When orthorhombic YMgGaS4 [No. 74] is calculated with r2SCAN, the volume is 22 Å³ per atom.
When NaGaP2Se3S3 [P1] is calculated with LDA, the electron effective mass is 0.34 electron masses.
We ran HSE06 on tetragonal CaZr2Co2 [No. 139] and found that its volume is 20 Å³ per atom.
When LiFeRh2 [Fm-3m] is calculated with r2SCAN, the bulk modulus is 168 GPa.
When monoclinic BaAu11Sn [No. 12] is calculated with r2SCAN, the field gradient Vzz (Ba) is -3.12 ×10²¹ V/m², the field gradient's asymmetry (Ba) is 0.01, the quadrupole coupling size (Ba) is 17.8 MHz, the highest NQR line (Ba) is 8.91 MHz, the field gradient Vzz (Sn) is -14.3 ×10²¹ V/m² and the field gradient's asymmetry (Sn) is 0.66.
When La4O3Br4 [Pmm2] is calculated with r2SCAN, the hole mass (along b) is 3.3 m_e, the hole mass (along a) is 5.0 m_e and the hole mass (along c) is 8.0 m_e.
We ran HSE06 on orthorhombic MoWIrNi [No. 69] and found that its theoretical band gap is 0.0 eV.
We ran r2SCAN with the gap of HSE06, with independent particles on cubic Mg3CdO4 [No. 221] and found that its highest principal long-wave refractive index is 1.83 and its energy of the single oscillator that stands for its dispersion is 10.1 eV.